Calculated properties

At the r²SCAN+U level, Sr2FeGaO5 [Cmc21, No. 36] shows a specific heat c_v at 298 K of 0.480 J/g·K.
According to r²SCAN, CeTi2O6 [C2/c, No. 15] has a specific heat c_v at 298 K of 0.519 J/g·K.